Calculated properties

Compound  Symmetry  Theory  Remark  Result
Pb2Hg2SeS3  P3m1  HSE06  -  conventional cell volume 443.2 Å³; number of atoms in the cell 16
Cd₂Zn₃Se₄Te  Imm2  Stillinger-Weber (force field)  -  conventional cell volume 515.0 Å³; number of formula units Z 2
Pb₄MnSe₂Te₃  I4mm  PBEsol  not the ground state  conventional cell volume (Z = 2) 591.2 Å³
MgCu2O3  P4mm  LDA  doubtful: it relaxed to a cell whose proportions differ from the given one's by over 8%  conventional cell volume 120.7 Å³; number of atoms in the cell 12; volume per atom 10.06 Å³
Fe₂GaC  C2/m  HSE06  not the ground state  conventional cell volume 84.75 Å³; number of formula units Z 2
Mo3Pt5  Pbam  BEEF-vdW  -  conventional cell volume (Z = 2) 251.1 Å³
AlB2-type TiB₂  -  PET-OMat-S (machine-learned potential)  -  conventional cell volume (3 atoms) 25.72 Å³
AuGeSb  P2₁3  BEEF-vdW  -  conventional cell volume 285.7 Å³; number of atoms in the cell 12
Sc₇InN₈  P4/mmm  PET-OMAD-S (machine-learned potential)  -  conventional cell volume (16 atoms) 181.3 Å³
WC-type NbN  P-6m2  LDA  -  conventional cell volume (2 atoms) 20.76 Å³; volume per atom 10.38 Å³
Ba₂ZnGe  R3m  HSE12  -  conventional cell volume (hexagonal axes) 464.9 Å³; number of formula units Z 3; volume per atom 38.74 Å³
NiB  I4₁/amd  PET-OMat-S (machine-learned potential)  -  conventional cell volume 128.6 Å³; number of atoms in the cell 16
TiSn₃S₄Te₄  C2  PBEsol  -  conventional cell volume 640.5 Å³; number of formula units Z 2
Hf3TiSe8  P2/m  HSE06+D3  -  conventional cell volume (12 atoms) 296.5 Å³
AuGaAl  F-43m  WC  -  conventional cell volume 223.4 Å³; number of atoms in the cell 12
Ge₂BiSc₃Te₈  Pm  r²SCAN+rVV10  -  conventional cell volume (14 atoms) 425.4 Å³
Sb₂Te₃  R-3m  r²SCAN+D3(BJ)  -  conventional cell volume (hexagonal axes) 943.8 Å³; number of atoms in the cell 30
infinite-layer SrCuO2  P4/mmm  r2SCAN  -  conventional cell volume 52.64 Å³; number of formula units Z 1
SrEuNi4P4  P4/mmm  r2SCAN  -  conventional cell volume (Z = 1) 157.7 Å³
V₃Ni  Pm-3n  PET-OMat-S (machine-learned potential)  -  conventional cell volume 101.4 Å³; number of formula units Z 2
Sn₂BiSbSe₅  Cm  PET-OMAD-S+D3(BJ) (machine-learned potential)  -  conventional cell volume 476.1 Å³; number of formula units Z 2; volume per atom 26.45 Å³
Pr₃Ga₃Ge₂O₁₀S₃  P-62c  PBE0  -  conventional cell volume 656.0 Å³; number of atoms in the cell 42; volume per atom 15.62 Å³
MgAg₂SiOSe₃  Cm  PBEsol  -  conventional cell volume 335.5 Å³; number of formula units Z 2
Y₂Pd₄In₃  P-3m1  SevenNet-l3i5 (machine-learned potential)  -  conventional cell volume (Z = 1) 182.1 Å³
LaGaO₃  Imma  WC  -  conventional cell volume 237.1 Å³; number of formula units Z 4
Fe₂GeS₄  I-42m  r2SCAN  -  conventional cell volume 319.1 Å³; number of atoms in the cell 14; volume per atom 22.79 Å³
Na3Zr2Sn2N5  R3m  r2SCAN  -  conventional cell volume (hexagonal axes) 544.3 Å³; number of atoms in the cell 36; volume per atom 15.12 Å³
BiBr₃  R-3  PET-OMAD-S+D3(BJ) (machine-learned potential)  -  conventional cell volume (hexagonal axes, 24 atoms) 769.1 Å³; volume per atom 32.04 Å³
Ca5V3O13  P63/m  r2SCAN  -  conventional cell volume 580.4 Å³; number of atoms in the cell 42
Mn₂TlSbTe  P3m1  r2SCAN  -  conventional cell volume 149.6 Å³; number of formula units Z 1
Rb₄ZrTiP₄  I222  r²SCAN+SOC  -  conventional cell volume 667.5 Å³; number of formula units Z 2
Sn₃Ge₂Si₇  P3m1  r²SCAN+SOC  -  conventional cell volume (12 atoms) 287.8 Å³